formula	symmetry	theory	result
Hf2RhRu	Fm-3m, cubic	GGA-PBEsol	unit cell volume 267.1 Å³; number of atoms in the cell 16; volume per atom 16.69 Å³
AgCu3O2	R-3m, rhombohedral	MACE-MPA-0 (machine-learned potential)	cell volume V (hexagonal axes) 261.7 Å³; number of formula units Z 3
Co2Ni	I41/amd	r²SCAN	unit-cell volume (24 atoms) 255.7 Å³
CrRb3Sc3Se8	R-3m, rhombohedral	r2SCAN+rVV10	unit cell volume (hexagonal axes) 1244 Å³; number of atoms in the cell 45